HSE run on KZnSbBr2Cl4 [C2, monoclinic] finished: ⟨d_NN⟩ (Zn site, 6-fold coordination) = 2.538 Å